According to DFT (PBEsol), tungsten molybdenum carbide (WMoC) [P3m1] has a θD^el of 507.4 K.